Computed values

Sc2CrInC (space group P4/mmm) / r2SCAN / ratio of absorption cross-section to particle volume for a small sphere suspended in water at wavelengths of 400 to 700 nm: 13 μm²/μm³ / ratio of absorption cross-section to particle volume for a small sphere suspended in water at wavelengths of 700 to 1350 nm: 7.3 μm²/μm³
beta-cadmium indium selenide (space group I-4) / a thermal average over PBEsol's bands (fitted to HSE06's, with spin-orbit coupling) / hole transport effective mass m*_σ from HSE06 bands: 0.773 m0
Rb3NaMo2O8 (space group P-3m1) / r2SCAN / band gap pressure coefficient: -5.1 meV/GPa / calculated slope of E_g versus the natural logarithm of volume: 0.15 eV / calculated hydrostatic deformation potential of the lowest direct gap (dE/d ln V): 0.15 eV / bulk modulus under hydrostatic loading: 29.1 GPa
L12 TiRh3 / r2SCAN / Ti RMS displacement per axis at 0 K: 0.044 Å / Rh RMS displacement per axis at 0 K: 0.033 Å
CsAgCl2 (space group Cmcm), substitutional vanadium impurity at the Ag site, under the most favorable growth conditions for the defect / r²SCAN+rVV10 with HSE06 band edges (remark: further charges may be stable) / E_form at the VBM (q = +3): 0.34 eV / E_form at the VBM (q = +2): -0.58 eV / E_form at the VBM (q = +1): 0.34 eV / E_form at the VBM (q = 0): 3.37 eV
CoRuSe4 (space group P21/c) / HSE06 / calculated E_g (one spin channel): 1.46 eV
KAlSb4 (space group Pnma) / r²SCAN+rVV10 / single-crystal elastic constant C44: 18.3 GPa / single-crystal elastic constant C55: 17.3 GPa / single-crystal elastic constant C66: 19.9 GPa
MgNb3O8 (space group Cm), (40-1) slab, terminated by 1.5 O (out of 2 O) over Nb, from the bulk band edges / r2SCAN / surface EA: 3.8 eV
Li4Se3S (space group P3m1), strained +5.4% in shear between [0001] and [11-20] / HSE06 / calculated E_gap: 1.4 eV
Mn2GaN (space group P63/mmc) / r2SCAN / manganese electric field gradient (V_zz): -0.81 ×10²¹ V/m² / EFG asymmetry (Mn): 0.86 / magnitude of the Mn quadrupole coupling constant: 6.44 MHz / highest NQR transition frequency for Mn: 1.74 MHz / gallium electric field gradient (V_zz): -11.4 ×10²¹ V/m² / EFG asymmetry (Ga): 0.24
Pd8AgAs2 (space group Cm) / r2SCAN / formation energy: -0.3 eV/atom
LaBi3S6 (space group P21/m) / HSE06 + spin-orbit coupling / Seebeck coefficient S of the undoped material at 900 K: -124 μV K⁻¹
Te3Se4 (space group C2/m) / r²SCAN+rVV10 (remark: has imaginary modes; without LO-TO splitting) / highest optical phonon frequency at Γ: 211 cm⁻¹
La9Ru4In5 (space group I4/mmm), (110) surface, ending in LaIn3 over 4 La and, on the other side, ending in 4 La over 2 Ru / r2SCAN / mean surface excess energy per unit area: 1.02 J m-2 / azimuthally averaged mean surface stress (tensile > 0): 0.8 N/m
lithium hexafluorohafnate (space group P-31m), substitutional O impurity at the F site / r²SCAN with HSE06 band edges / number of unpaired electrons per defect of charge +2: 1 / number of unpaired electrons per defect of charge +1: 2 / number of unpaired electrons per defect of charge 0: 1 / number of unpaired electrons per defect of charge -1: 0.00
Y2ZnSi2 (space group C2/m) / r2SCAN / imaginary part of the interband dielectric function at 0.5 eV: 51 / imaginary part of the interband dielectric function at 0.75 eV: 32 / imaginary part of the interband dielectric function at 1 eV: 14 / imaginary part of the interband dielectric function at 1.25 eV: 14 / imaginary part of the interband dielectric function at 1.5 eV: 13 / imaginary part of the interband dielectric function at 2 eV: 16